DFT-r2SCAN predicts that Sr$_2$PdAu in P2$_1$/m has an energy above hull of 0.0 meV/atom, a cohesive energy of 3.51 eV/atom, a states at Fermi level of 0.39 per eV per atom, an unenhanced Sommerfeld coefficient of 3.68 mJ/(mol K²), a density of 7.00 g/cm³ and a formation energy with spin-orbit coupling of -0.732 eV/atom.
DFT-r2SCAN gives Co$_4$MnS$_8$ in C2/m an energy above hull of 57 meV/atom, a cohesive energy of 4.05 eV/atom, a states at Fermi level of 0.37 per eV per atom, an unenhanced Sommerfeld coefficient of 11.4 mJ/(mol K²) and a density of 4.48 g/cm³.